DFT-r2SCAN predicts that Ca2CoAgN [P4/mmm] has a formation enthalpy of -0.5 eV/atom.
DFT-r2SCAN predicts that K2Ca2(CO3)3 [R3] has a formation enthalpy of -2.2 eV/atom.
r²SCAN+rVV10 predicts that Rb3PrTb2Se6 [C2/m] has a formation enthalpy of -2.0 eV/atom.
DFT-r2SCAN gives MgHfPdAg [F-43m] a formation enthalpy of -0.4 eV/atom.
DFT-r2SCAN predicts that La2Bi4O9 [C2] has a formation enthalpy of -2.1 eV/atom.
vdW-DF3-opt1 gives YScAl2N4 [P4/mmm] a formation enthalpy of -1.4 eV/atom.
DFT-HSE06 gives Ba5Ta4O15 [R-3m] a formation enthalpy of -3.1 eV/atom.
DFT-r2SCAN predicts that RbCuCdF6 [Imma] has a formation enthalpy of -2.3 eV/atom.
r²SCAN+rVV10 predicts that KMgCrSe3 [P2_1/m] has a formation enthalpy of -1.2 eV/atom.
DFT-r2SCAN predicts that Ni23B6 [Fm-3m] has a formation enthalpy of -0.2 eV/atom.
r²SCAN+U predicts that BiFeO3 [R-3c] has a formation enthalpy of -1.5 eV/atom.
DFT-HSE06 gives ZrCd2Sb [I-4m2] a formation enthalpy of -0.2 eV/atom.
SevenNet-0 (machine-learned potential) predicts that Be4Te3O [P-43m] has a formation enthalpy of -0.7 eV/atom.
DFT-r2SCAN gives CaCu2AlS4 [I-42m] a formation enthalpy of -1.1 eV/atom.
DFT-HSE06 predicts that Ba2Ca2Sb2S [I4/mmm] has a formation enthalpy of -1.5 eV/atom.
DFT-r2SCAN gives Zr3Rh2Cu [P4/mmm] a formation enthalpy of -0.6 eV/atom.
DFT-r2SCAN predicts that Sc2ZnAl9 [P4/mmm] has a formation enthalpy of -0.3 eV/atom.
HSE06+D3 gives ordered HfSe1.5S1.5 [Pm] a formation enthalpy of -1.3 eV/atom.
DFT-HSE06 predicts that Ba3MgTa2O9 [P-3m1] has a formation enthalpy of -3.1 eV/atom.
PET-MAD-S 1.6 (machine-learned potential) predicts that Pd3PtGeSi3 [P4mm] has a formation enthalpy of -0.2 eV/atom.
r²SCAN+rVV10 gives bismuth-II a formation enthalpy of 0.1 eV/atom.
DFT-r2SCAN predicts that In5Se [P4/mmm] has a formation enthalpy of -0.1 eV/atom.
r²SCAN+rVV10 predicts that C3H9NO3S [P2_12_12_1] has a formation enthalpy of -0.5 eV/atom.
DFT (LDA) gives ordered In0.5Sc0.5N [I-42d] (remark: doubtful: it includes the strain energy of another functional's geometry) a formation enthalpy of -1.2 eV/atom.